First-principles data

| formula | symmetry | case | method | remark | swap energy ΔE<sub>swap</sub> for two nearby atoms [eV] |
|---|---|---|---|---|---|
| NiBi | Cmcm | single Bi ↔ Ni site swap, charge: 0 | r²SCAN | - | 2.44 |
| chalcopyrite CdSnAs<sub>2</sub> | I-42d | single Cd ↔ Sn site swap, charge: 0 | r2SCAN+rVV10 | - | 0.77 |
| SrAs<sub>3</sub> | C2/m | single As ↔ Sr site swap, charge: 0 | r2SCAN+rVV10 | ends as another defect, in which an exchanged atom lies far from the site that it was given | 2.18 |